formula & system & method & remark & E$_{bind}$ (Ba$_{Hf}^{×}$ + F$_{i}$′ ⇌ (Ba$_{Hf}$–F$_{i}$)′, energy released on pairing) [eV] \\
\hline
m-hafnium(IV) oxide & complex of an interstitial fluorine atom and substitutional barium on the hafnium site & DFT-r2SCAN & Ba_Hf–F_i can rearrange into a lower defect; the host may rearrange around Ba_Hf(0); F_i can rearrange into a lower defect & 1.77 \\